{"compound": "BrF₂HgRb", "space_group": "P2₁/m", "method": "HSE06", "calculated band gap [eV]": 3.7}
{"compound": "Hf(TeO3)2", "space_group": "P21/c", "system": "temperature: 300", "method": "r2SCAN+rVV10", "lattice thermal conductivity along c at 300 K by the Boltzmann equation in r2SCAN [W/(m K)]": 1.30}
{"compound": "AuPt₆Zn₅", "space_group": "Immm", "method": "r2SCAN, harmonic", "top of the phonon spectrum by r2SCAN [cm⁻¹]": 217, "lowest phonon among the waves that double the cell (negative if imaginary) by r2SCAN [cm⁻¹]": 40, "ratio of the lowest phonon gap's upper edge to its lower (1 if there is no gap) by r2SCAN": 1, "root-mean-square displacement of Pt along one axis at 0 K by r2SCAN [Å]": 0.03102, "mean force constant of Pt by r2SCAN [N/m]": 149, "root-mean-square displacement of Pt along one axis at 298 K by r2SCAN [Å]": 0.075}
{"compound": "MgS", "space_group": "P63mc", "experimental value": "MgS (rock salt, Fm-3m): static permittivity = 11", "method": "r²SCAN", "static dielectric constant": 6}